First-principles data

C15H10Cl2N2O2 (P-1) by r2SCAN+rVV10 shifted to the HSE06 gap => theoretical excess of the optical onset over the energy gap 0.00 eV, threshold energy for direct absorption of 10 per micrometer 2.80 eV, 589 nm absorption coefficient due to k-conserving transitions 0.00 per μm, ideal solar cell efficiency for a 0.5 μm thick absorber with direct absorption only 7.0 %
GdYBr$_{3}$ (C2/m, #12) by r2SCAN+rVV10 shifted to the HSE06 gap => theoretical excess of the optical onset over the energy gap 0.16 eV, threshold energy for direct absorption of 10 per micrometer 1.49 eV, 589 nm absorption coefficient due to k-conserving transitions 28 per μm, ideal solar cell efficiency for a 0.5 μm thick absorber with direct absorption only 25.9 %
Li$_{2}$AgTcCl$_{8}$ (C2/m, #12) by r2SCAN shifted to the HSE06 gap => theoretical excess of the optical onset over the energy gap 0.02 eV, threshold energy for direct absorption of 10 per micrometer 1.37 eV, ideal solar cell efficiency for a 0.5 μm thick absorber with direct absorption only 33.1 %
Cr(C$_{3}$H$_{6}$O)$_{2}$(SCN)$_{2}$ (P$\bar{1}$, #2) by r2SCAN+rVV10 shifted to the HSE06 gap => theoretical excess of the optical onset over the energy gap 0.08 eV, threshold energy for direct absorption of 10 per micrometer 3.46 eV, 589 nm absorption coefficient due to k-conserving transitions 0.00 per μm, ideal solar cell efficiency for a 0.5 μm thick absorber with direct absorption only 7.5 %
FrCuPaS$_{3}$ (Cmcm, #63) by r2SCAN+rVV10 shifted to the HSE06 gap => theoretical excess of the optical onset over the energy gap 0.02 eV, threshold energy for direct absorption of 10 per micrometer 4.13 eV, 589 nm absorption coefficient due to k-conserving transitions 0.00 per μm, ideal solar cell efficiency for a 0.5 μm thick absorber with direct absorption only 15.6 %
K$_{2}$VTe$_{3}$O$_{12}$ (R$\bar{3}$m, #166) by r2SCAN shifted to the HSE06 gap => theoretical excess of the optical onset over the energy gap 0.10 eV, threshold energy for direct absorption of 10 per micrometer 3.44 eV, 589 nm absorption coefficient due to k-conserving transitions 0.00 per μm, ideal solar cell efficiency for a 0.5 μm thick absorber with direct absorption only 6.8 %
KPdPaSe$_{3}$ (Cmcm, #63) by r2SCAN+rVV10 shifted to the HSE06 gap => theoretical excess of the optical onset over the energy gap 0.36 eV, threshold energy for direct absorption of 10 per micrometer 2.08 eV, ideal solar cell efficiency for a 0.5 μm thick absorber with direct absorption only 22.0 %
BaHfSe$_{3}$ (P$\bar{1}$, #2) by r2SCAN+rVV10 shifted to the HSE06 gap => theoretical excess of the optical onset over the energy gap 0.03 eV, threshold energy for direct absorption of 10 per micrometer 1.41 eV, ideal solar cell efficiency for a 0.5 μm thick absorber with direct absorption only 19.6 %
TiNbI6 (C2/m, no. 12) by r2SCAN+U+rVV10 shifted to the HSE06 gap => theoretical excess of the optical onset over the energy gap 0.08 eV, threshold energy for direct absorption of 10 per micrometer 1.52 eV, ideal solar cell efficiency for a 0.5 μm thick absorber with direct absorption only 27.5 %
C10H18AgN3O6 (#2) by r2SCAN+rVV10 shifted to the HSE06 gap => theoretical excess of the optical onset over the energy gap 0.02 eV, ideal solar cell efficiency for a 0.5 μm thick absorber with direct absorption only 19.9 %
PuSbI$_{6}$ (C2, #5) by r2SCAN+rVV10 shifted to the HSE06 gap => theoretical excess of the optical onset over the energy gap 0.20 eV, threshold energy for direct absorption of 10 per micrometer 4.14 eV, 589 nm absorption coefficient due to k-conserving transitions 0.00 per μm, ideal solar cell efficiency for a 0.5 μm thick absorber with direct absorption only 4.5 %
Ba$_{2}$PtNpO$_{6}$ (C2/m, #12) by r2SCAN shifted to the HSE06 gap => theoretical excess of the optical onset over the energy gap 0.50 eV, threshold energy for direct absorption of 10 per micrometer 2.73 eV, 589 nm absorption coefficient due to k-conserving transitions 0.00 per μm, ideal solar cell efficiency for a 0.5 μm thick absorber with direct absorption only 9.9 %
CsHgBr$_{3}$ (C2/c, #15) by r2SCAN+rVV10 shifted to the HSE06 gap => theoretical excess of the optical onset over the energy gap 0.47 eV, threshold energy for direct absorption of 10 per micrometer 3.04 eV, 589 nm absorption coefficient due to k-conserving transitions 0.00 per μm, ideal solar cell efficiency for a 0.5 μm thick absorber with direct absorption only 10.4 %
C$_{8}$H$_{14}$Cl$_{4}$CuN$_{4}$S$_{2}$ (P$\bar{1}$, #2) by r2SCAN+rVV10 shifted to the HSE06 gap => theoretical excess of the optical onset over the energy gap 0.10 eV, threshold energy for direct absorption of 10 per micrometer 5.02 eV, 589 nm absorption coefficient due to k-conserving transitions 1.5 per μm, ideal solar cell efficiency for a 0.5 μm thick absorber with direct absorption only 14.8 %
C$_{9}$H$_{7}$N$_{3}$OS (P$\bar{1}$, #2) by r2SCAN+rVV10 shifted to the HSE06 gap => theoretical excess of the optical onset over the energy gap 0.05 eV, threshold energy for direct absorption of 10 per micrometer 3.11 eV, 589 nm absorption coefficient due to k-conserving transitions 0.00 per μm, ideal solar cell efficiency for a 0.5 μm thick absorber with direct absorption only 3.1 %
Bi$_{2}$ScO$_{4}$I (P4/mmm, #123) by r2SCAN shifted to the HSE06 gap + spin-orbit coupling => theoretical excess of the optical onset over the energy gap 0.41 eV, threshold energy for direct absorption of 10 per micrometer 2.95 eV, 589 nm absorption coefficient due to k-conserving transitions 0.00 per μm, ideal solar cell efficiency for a 0.5 μm thick absorber with direct absorption only 13.1 %
trigonal caesium bismuth bromide by r2SCAN shifted to the HSE06 gap + spin-orbit coupling => theoretical excess of the optical onset over the energy gap 0.16 eV, threshold energy for direct absorption of 10 per micrometer 2.62 eV, 589 nm absorption coefficient due to k-conserving transitions 0.00 per μm, ideal solar cell efficiency for a 0.5 μm thick absorber with direct absorption only 12.8 %
Ho3SbO3 (C2/m) by r2SCAN shifted to the HSE06 gap (remark: 4f levels left out) => theoretical excess of the optical onset over the energy gap 0.73 eV, threshold energy for direct absorption of 10 per micrometer 1.78 eV, 589 nm absorption coefficient due to k-conserving transitions 12 per μm, ideal solar cell efficiency for a 0.5 μm thick absorber with direct absorption only 14.0 %
BaCaPCl (R3m, #160) by r2SCAN+rVV10 shifted to the HSE06 gap => theoretical excess of the optical onset over the energy gap 0.17 eV, threshold energy for direct absorption of 10 per micrometer 2.51 eV, 589 nm absorption coefficient due to k-conserving transitions 0.00 per μm, ideal solar cell efficiency for a 0.5 μm thick absorber with direct absorption only 17.2 %
TlMnFe2Br8 (Cm) by r2SCAN+U+rVV10 shifted to the HSE06 gap => theoretical excess of the optical onset over the energy gap 0.25 eV, threshold energy for direct absorption of 10 per micrometer 2.56 eV, 589 nm absorption coefficient due to k-conserving transitions 1.3 per μm, ideal solar cell efficiency for a 0.5 μm thick absorber with direct absorption only 20.8 %
Ag5BiO4 (P21/c) by r2SCAN shifted to the HSE06 gap => theoretical excess of the optical onset over the energy gap 0.07 eV, threshold energy for direct absorption of 10 per micrometer 2.68 eV, 589 nm absorption coefficient due to k-conserving transitions 0.00 per μm, ideal solar cell efficiency for a 0.5 μm thick absorber with direct absorption only 9.9 %
V$_{3}$Ni$_{5}$Sb$_{5}$ (C2, #5) by r2SCAN shifted to the HSE06 gap => theoretical excess of the optical onset over the energy gap 0.40 eV, threshold energy for direct absorption of 10 per micrometer 1.15 eV, 589 nm absorption coefficient due to k-conserving transitions 61 per μm, ideal solar cell efficiency for a 0.5 μm thick absorber with direct absorption only 14.7 %